rhombohedral K2HfAs2O6 (space group R-3m, #166) by DFT (r2SCAN) → cell volume (hexagonal axes, 33 atoms) 514.8 Å³
cubic Hf3TiC4 (space group Pm-3m, #221) by DFT-PBE → unit-cell volume (8 atoms) 96.50 Å³
triclinic NaLiMn2Fe4(PO4)6 (space group P1, #1) by r²SCAN+U → volume of the unit cell 435.9 Å³, number of formula units Z 1
MgCdZnS3 (space group Imm2) by DFT (r2SCAN) → volume of the conventional unit cell (12 atoms) 269.1 Å³
Mo2PtCu (space group Pmm2) by DFT-PBEsol → volume of the unit cell (4 atoms) 56.83 Å³
orthorhombic Si3C2 (space group Imm2, #44) by DFT (LDA) → cell volume V 233.0 Å³, number of atoms in the cell 20
tetragonal MgHfN2 (space group I4_1/amd, #141) by DFT (r2SCAN) → unit cell volume (Z = 4) 178.4 Å³
monoclinic PbSi5C5Sn (space group Cm, #8) by MACE-MPA-0 (machine-learned potential) → conventional cell volume 366.8 Å³, number of formula units Z 2, volume per atom 15.28 Å³
HfZrAu2 (space group Pmmm) by HISS → volume of the unit cell (4 atoms) 77.79 Å³
rhombohedral TiRuO3 (space group R-3, #148) by r²SCAN+rVV10 → cell volume (hexagonal axes) 309.1 Å³, number of atoms in the cell 30
tetragonal ZnFe2Se4 (space group I-4, #82) by DFT (r2SCAN) → cell volume 333.5 Å³, number of atoms in the cell 14
CsMnN2 (space group Fd-3m) by r²SCAN+rVV10 → volume of the conventional unit cell (Z = 8) 517.4 Å³
orthorhombic Hf2ZrTiO8 (space group Cmm2, #35) by DFT-PBE → cell volume V 294.6 Å³, number of formula units Z 2
orthorhombic Sr4SnSbO (space group Cmcm, #63) by r²SCAN+rVV10 → volume of the conventional unit cell (28 atoms) 858.2 Å³, volume per atom 30.65 Å³
orthorhombic NiRhSi2 (space group Pmn2_1, #31) by DFT (r2SCAN) → volume of the conventional unit cell 103.7 Å³, number of formula units Z 2
IrPt3 (space group P4/mmm) by PET-OMat-S (machine-learned potential) → unit cell volume 61.32 Å³, number of formula units Z 1
tetragonal CaAgZnSi2 (space group I-4m2, #119) by DFT-PBEsol → volume of the conventional unit cell 179.4 Å³, number of atoms in the cell 10, volume per atom 17.94 Å³
rhombohedral HgGa4As4Se (space group R3m, #160) by hybrid DFT (HSE06) → unit cell volume (hexagonal axes) 718.9 Å³, number of formula units Z 3
orthorhombic In4P3Sb (space group Pmm2, #25) by r²SCAN+SOC → conventional cell volume 222.7 Å³, number of formula units Z 1
monoclinic InGa3N4 (space group Cm, #8) by DFT (r2SCAN) → unit cell volume 397.1 Å³, number of formula units Z 4
hexagonal Mg3PtGa3Ge2 (space group P-62m, #189) by DFT-PBEsol → conventional cell volume 157.8 Å³, number of formula units Z 1
tetragonal MgHgTe2 (space group P-4m2, #115) by DFT (LDA) → unit cell volume 132.1 Å³, number of formula units Z 1
monoclinic Si7C4Ge3 (space group Cm, #8) by DFT-PBE → cell volume V (28 atoms) 404.2 Å³, volume per atom 14.44 Å³
cubic HgGe20Sb3I3 (space group Pm-3n, #223) by r²SCAN+rVV10 → cell volume V 1277 Å³, number of formula units Z 2